DFT results

Within PET-OMat-S (machine-learned potential), Au7AgPdSn3 (Imm2) is found to have a conventional cell volume (24 atoms) of 460.3 Å³.
Within PBEsol, NiAgIn4 (P4/mmm) is found to have a cell volume V of 127.1 Å³, a number of formula units Z of 1 and a volume per atom of 21.18 Å³.
Within HSE06, HfTiZn4Al6 (I-42m) is found to have a volume of the unit cell of 410.4 Å³ and a number of formula units Z of 2.
NaGeO2F (Pna21) was studied in r²SCAN, where its unit cell volume (20 atoms) equals 209.0 Å³.
Ag2AuSn2 (P3m1) was studied in r2SCAN+SOC, where its unit-cell volume (Z = 1) equals 110.2 Å³.
Within r²SCAN, In2Ga2S5Se (C2) is found to have a volume of the unit cell of 415.9 Å³ and a number of atoms in the cell of 20.
Within r2SCAN+rVV10, Ti2V3P5 (P-6m2) is found to have a unit cell volume (10 atoms) of 147.3 Å³.
Within PBE, Nb2CIn MAX phase (P6_3/mmc) is found to have a conventional cell volume of 128.9 Å³, a number of formula units Z of 2 and a volume per atom of 16.11 Å³.
Ta4Pd5Au (Cmmm) was studied in PET-OMat-S (machine-learned potential), where its unit cell volume equals 327.8 Å³ and its number of atoms in the cell equals 20.
Si2P2O (Cmc2_1) was studied in MACE-MPA-0 (machine-learned potential), where its unit cell volume (Z = 4) equals 377.7 Å³.
YGa(BO3)2 (R-3) was studied in r²SCAN, where its unit-cell volume (hexagonal axes) equals 303.6 Å³ and its number of formula units Z equals 3.
Within r²SCAN, KSr3Ir6O19 (R3) is found to have a unit cell volume (hexagonal axes, 87 atoms) of 1211 Å³.
Sn6SiO8 (F-43m) was studied in r²SCAN, where its volume of the conventional unit cell equals 1111 Å³ and its number of formula units Z equals 4.
Within WC, ZrAgIn (F-43m) is found to have a unit-cell volume of 266.4 Å³ and a number of formula units Z of 4.
Within r2SCAN+rVV10, stibiotantalite (TaSbO4) is found to have a volume of the unit cell (Z = 4) of 319.2 Å³ and a volume per atom of 13.30 Å³.
Within r²SCAN, Ti2N2O (Cmc2_1) is found to have a cell volume V of 329.3 Å³ and a number of atoms in the cell of 20.